With HSE, we obtain for Bi on La's site in Ba2LaBiO6 in C2/m (remark: further charges may be stable) a (2+/0) defect level above the top of the valence band of 1.65 eV and a (2+/0) defect level below the bottom of the conduction band of 1.85 eV.